Calculated properties

Task: estimate the DFT-r2SCAN result for TiZn in Pmma.
Answer: quadrupole coupling size (Zn) 6.04 MHz and highest NQR line (Zn) 1.72 MHz

Task: estimate the DFT-r2SCAN result for monoclinic O6 V2 Zn1 in C2/c.
Answer: quadrupole coupling size (V) 5.55 MHz and highest NQR line (V) 1.12 MHz

Task: estimate the r2SCAN+U result for monoclinic Ca1 O3 V1 in C2/c.
Answer: quadrupole coupling size (V) 4.17 MHz and highest NQR line (V) 0.867 MHz

Task: estimate the DFT-r2SCAN result for MoNi3Pd3 in P63/m.
Answer: quadrupole coupling size (Ni) 10.0 MHz, highest NQR line (Ni) 5.68 MHz, field gradient Vzz (Pd) 6.85 ×10²¹ V/m², field gradient's asymmetry (Pd) 0.01, quadrupole coupling size (Pd) 109 MHz and highest NQR line (Pd) 32.8 MHz